DFT results

* MnSn(BO₃)₂ (R3̄): r2SCAN+U (remark: without scattering by spins) BTE-calculated LTC along the a axis at room temperature using r2SCAN+U 12.37 W m⁻¹ K⁻¹, r2SCAN+U phonon thermal conductivity in the b direction at room temperature from the Boltzmann transport equation 12.37 W m⁻¹ K⁻¹, κph ∥ c (300 K, BTE, r2SCAN with Hubbard U) 8.01 W m⁻¹ K⁻¹, r2SCAN+U Boltzmann-transport lattice thermal conductivity κl along the highest-κ direction at room temperature 12.37 W m⁻¹ K⁻¹, directionally averaged isotopically pure lattice thermal conductivity κ_lat at room temperature from the Boltzmann transport equation with r²SCAN+U 11.21 W m⁻¹ K⁻¹
* Ca₃Cu₂O₅ (Immm): r2SCAN+U (remark: without scattering by spins) BTE-calculated LTC along the a axis at room temperature using r2SCAN+U 7.49 W m⁻¹ K⁻¹, r2SCAN+U phonon thermal conductivity in the b direction at room temperature from the Boltzmann transport equation 8.74 W m⁻¹ K⁻¹, κph ∥ c (300 K, BTE, r2SCAN with Hubbard U) 6.03 W m⁻¹ K⁻¹, r2SCAN+U Boltzmann-transport lattice thermal conductivity κl along the highest-κ direction at room temperature 8.74 W m⁻¹ K⁻¹, directionally averaged isotopically pure lattice thermal conductivity κ_lat at room temperature from the Boltzmann transport equation with r²SCAN+U 7.49 W m⁻¹ K⁻¹
* double perovskite CaMnTi₂O₆ (P4₂mc): r2SCAN+U (remark: without scattering by spins) BTE-calculated LTC along the a axis at room temperature using r2SCAN+U 3.92 W m⁻¹ K⁻¹, r2SCAN+U phonon thermal conductivity in the b direction at room temperature from the Boltzmann transport equation 3.92 W m⁻¹ K⁻¹, κph ∥ c (300 K, BTE, r2SCAN with Hubbard U) 3.29 W m⁻¹ K⁻¹, r2SCAN+U Boltzmann-transport lattice thermal conductivity κl along the highest-κ direction at room temperature 3.92 W m⁻¹ K⁻¹, directionally averaged isotopically pure lattice thermal conductivity κ_lat at room temperature from the Boltzmann transport equation with r²SCAN+U 3.73 W m⁻¹ K⁻¹